Simulation summary

When Se substituting for S in Hg2STe in I-42d (1 in 8) is calculated with r2SCAN meta-GGA, the theoretical energy gap between occupied and unoccupied states is 0.000 eV. We ran HSE06 hybrid DFT on Ga substituting for Ni in Ba3NiO4 in R-3c (1 in 4) and found that its theoretical energy gap between occupied and unoccupied states is 1.200 eV, its net spin magnetisation per cell is 5 Bohr magnetons and its maximum local spin moment is 1.529 Bohr magnetons.